Calculated properties

r2SCAN + SOC run on SrSnOSe (Pnma) finished: valence-band spin splitting = 0.00 meV, valence-band spin-splitting coefficient α = 0.00 eV Å, conduction-electron spin splitting = 0.00 meV, conduction band spin splitting parameter α_c = 0.00 eV Å
r2SCAN + SOC run on C10H6N4O4 (No. 14) finished: valence-band spin splitting = 0.00 meV, valence-band spin-splitting coefficient α = 0.00 eV Å, conduction-electron spin splitting = 0.00 meV, conduction band spin splitting parameter α_c = 0.00 eV Å
r2SCAN + SOC run on YbBr2 (Pbcn) finished: valence-band spin splitting = 0.00 meV, valence-band spin-splitting coefficient α = 0.00 eV Å, conduction-electron spin splitting = 0.00 meV, conduction band spin splitting parameter α_c = 0.00 eV Å
r2SCAN + SOC run on C10H12Cl2N4O2Zn (No. 2) finished: valence-band spin splitting = 0.00 meV, valence-band spin-splitting coefficient α = 0.00 eV Å, conduction-electron spin splitting = 0.00 meV, conduction band spin splitting parameter α_c = 0.00 eV Å